ScAsO$_3$ (C2/c, no. 15), T = 300 K by DFT-r2SCAN -> upper cut-off frequency enclosing 50% of the integrated spectral thermal conductivity κ(ω) 57 cm^-1, upper cut-off frequency enclosing 90% of the integrated spectral thermal conductivity κ(ω) 151 cm^-1